Simulation summary

According to DFT-HSE06, Li3NbO4 (Pmn21) has a calculated Eg of 6.95 eV.
At the DFT-HSE06 level, La3ThW6O24 (P1) shows a calculated Eg of 1.38 eV.
According to DFT-HSE06, Ca4PbSeI2 (P2/m) has a calculated Eg of 0.45 eV.
At the DFT-r2SCAN level, a (100)-oriented CaAl2Se4 surface (I422) (7.4 Å film) shows a calculated Eg of 3.51 eV.
According to DFT-r2SCAN, Zr2Ag2AlGa (P-6m2) has a calculated Eg of 0.00 eV.
According to DFT-HSE06, Ba11AlAs9 (Iba2) has a calculated Eg of 1.56 eV.
According to DFT-HSE06, InAl3BP5 (R3m) (on the lattice of InAl3BAs5) has a calculated Eg of 0.97 eV.
At the DFT-HSE06 level, C10H10N4OS (P-1) shows a calculated Eg of 3.11 eV.
At the DFT-HSE06 level, RaCo2(PO4)2·H2O (C2) shows a calculated Eg of 4.97 eV.
At the DFT-HSE06 level, SrSmCuTe3 (Cmcm) (remark: 4f levels left out) shows a calculated Eg of 1.12 eV.
At the DFT-HSE06 level, Na5AmO6 (C2/m) shows a calculated Eg of 3.73 eV.
According to DFT-HSE06, RbLiYCl5 (C2/c) has a calculated Eg of 6.24 eV.